{"formula": "orthorhombic SiClF3", "sg": "Cmc21", "case": "(010) facet", "xc": "r²SCAN+rVV10", "E_surf [J m⁻²]": 0.09}
{"formula": "cubic CdBe3Te4", "sg": "P-43m", "case": "(110) facet", "xc": "DFT-r2SCAN", "E_surf [J m⁻²]": 0.32}
{"formula": "tetragonal Pt2Ge", "sg": "I4/mmm", "case": "(101) facet", "xc": "DFT-r2SCAN", "E_surf [J m⁻²]": 1.15}
{"formula": "orthorhombic NaMnVO4", "sg": "Pnma", "case": "(210) facet", "xc": "r²SCAN+U+rVV10", "E_surf [J m⁻²]": 0.85}
{"formula": "hexagonal Nb4GaC2", "sg": "P63/mmc", "case": "(10-11) facet", "xc": "DFT-r2SCAN", "E_surf [J m⁻²]": 2.48}
{"formula": "tetragonal Cu2PtSiSe4", "sg": "I-42m", "case": "(110) facet", "xc": "DFT-r2SCAN", "E_surf [J m⁻²]": 0.13}
{"formula": "orthorhombic Ag2GeSSe2", "sg": "Cmc21", "case": "(010) facet, 7.1 Å film", "xc": "DFT-HSE06", "E_surf [J m⁻²]": 0.16}
{"formula": "WNi4P16", "sg": "C2/c", "case": "(10-1) surface, ending in P over Ni and 3 P", "xc": "DFT-r2SCAN", "E_surf [J m⁻²]": 0.81}
{"formula": "hexagonal IrRhZn4Si2", "sg": "P-6m2", "case": "(11-20) facet, 10.1 Å film", "xc": "DFT-r2SCAN", "remark": "doubtful: the cell's symmetry or starting geometry may have kept it from a lower structure", "E_surf [J m⁻²]": 1.60}
{"formula": "tetragonal LiNi4Zn8", "sg": "I4/mmm", "case": "(111) facet, no spin", "xc": "DFT-r2SCAN", "E_surf [J m⁻²]": 1.45}
{"formula": "RuCu", "sg": "P-6m2", "case": "(11-20) surface, 3.9 Å film", "xc": "SOGGA", "remark": "doubtful: it includes the strain energy of another functional's geometry", "E_surf [J m⁻²]": 2.65}
{"formula": "tetragonal NdAlGe", "sg": "I41md", "case": "(105) facet", "xc": "DFT-r2SCAN", "E_surf [J m⁻²]": 1.08}
{"formula": "orthorhombic Hf5B6", "sg": "Cmmm", "case": "(021) facet, top layer a half-occupied layer of Hf, then Hf, Hf and B", "xc": "DFT-r2SCAN", "E_surf [J m⁻²]": 3.53}
{"formula": "orthorhombic Y2CrNiSi4", "sg": "Pmmn", "case": "(103) facet", "xc": "DFT-r2SCAN", "E_surf [J m⁻²]": 1.45}
{"formula": "Cs4HgCdSn2", "sg": "P-1", "case": "(1-10) surface", "xc": "r²SCAN+rVV10", "E_surf [J m⁻²]": 0.26}
{"formula": "Co2TiGa", "sg": "Fm-3m", "case": "(210) surface", "xc": "DFT-r2SCAN", "E_surf [J m⁻²]": 2.66}
{"formula": "orthorhombic Cu2GeSe3", "sg": "Imm2", "case": "(010) surface, 5.8 Å film", "xc": "DFT-PBEsol", "E_surf [J m⁻²]": 0.37}
{"formula": "tetragonal Mn2FeCuN", "sg": "P4/mmm", "case": "(100) facet", "xc": "DFT-r2SCAN", "E_surf [J m⁻²]": 1.48}
{"formula": "orthorhombic La2MnO2Se2", "sg": "Cmc21", "case": "(010) facet", "xc": "DFT-r2SCAN", "E_surf [J m⁻²]": 0.94}
{"formula": "monoclinic ordered Hg0.25Zn0.75Sb2", "sg": "P21", "case": "(10-2) facet", "xc": "DFT-r2SCAN", "E_surf [J m⁻²]": 0.33}
{"formula": "cubic Li2O", "sg": "Pn-3m", "case": "(221) facet", "xc": "DFT-r2SCAN", "remark": "may be polar", "E_surf [J m⁻²]": 0.81}
{"formula": "monoclinic NaAsS2", "sg": "P21/c", "case": "(120) facet", "xc": "DFT-r2SCAN", "E_surf [J m⁻²]": 0.20}
{"formula": "monoclinic C22F14", "sg": "C2/m", "case": "(203) facet", "xc": "r²SCAN+rVV10", "E_surf [J m⁻²]": 0.12}
{"formula": "tetragonal WIr8", "sg": "I4/mmm", "case": "(001) facet, 5.8 Å film", "xc": "vdW-DF3-opt1", "remark": "doubtful: it includes the strain energy of another functional's geometry", "E_surf [J m⁻²]": 3.61}
{"formula": "tetragonal Mg2MnPd6", "sg": "P42/mnm", "case": "(110) facet", "xc": "DFT-r2SCAN", "E_surf [J m⁻²]": 1.51}
{"formula": "tetragonal Y4BiTe3", "sg": "I4/mmm", "case": "(100) facet, 12.2 Å film", "xc": "DFT-HSE06", "remark": "doubtful: it includes the strain energy of another functional's geometry", "E_surf [J m⁻²]": 0.36}
{"formula": "trigonal ScBePS", "sg": "P3m1", "case": "(01-13) facet", "xc": "r²SCAN+rVV10", "E_surf [J m⁻²]": 0.90}
{"formula": "TbAlSi2", "sg": "P-3m1", "case": "(10-11) surface", "xc": "DFT-r2SCAN", "E_surf [J m⁻²]": 0.89}
{"formula": "tetragonal Sc5Ru4Pt", "sg": "P4/mmm", "case": "(101) facet, 9.4 Å film", "xc": "DFT-HSE06", "remark": "doubtful: it includes the strain energy of another functional's geometry", "E_surf [J m⁻²]": 2.35}
{"formula": "orthorhombic ZrCoGa2", "sg": "Cmcm", "case": "(001) facet, 9.5 Å film", "xc": "r²SCAN+rVV10", "E_surf [J m⁻²]": 2.22}
{"formula": "cubic CrMn2Ni", "sg": "Fm-3m", "case": "(110) facet, 8.0 Å film", "xc": "MEAM (force field)", "E_surf [J m⁻²]": 1.49}
{"formula": "monoclinic VNi4P16", "sg": "C2/c", "case": "(001) facet, top layer a half-occupied layer of V, then P", "xc": "DFT-r2SCAN", "E_surf [J m⁻²]": 1.08}